With DFT-r2SCAN, we obtain for Al6SO2Se6 (space group Imm2, No. 44) a unit cell volume of 705.7 Å³ and a number of atoms in the cell of 30. Calculations on KTlO2 (potassium thallium oxide) (space group R-3m, No. 166) with DFT-r2SCAN yield a unit cell volume (hexagonal axes, 12 atoms) of 188.5 Å³. With r2SCAN+rVV10, we obtain for the Ru-Cu compound Ru2Cu3 (space group R-3m, No. 166) a unit cell volume (hexagonal axes, Z = 3) of 186.9 Å³. Calculations on Ti13Ga3B20 (titanium gallium boride) (space group P-6m2, No. 187) with DFT-r2SCAN yield a unit cell volume (Z = 1) of 356.0 Å³.